DFT results

[r2SCAN, initial state alone] rhombohedral CaUO₄, element: O: site-averaged O 1s BE (initial-state approximation) = 526.47 eV, range of initial-state O 1s binding energies across sites = 0.20 eV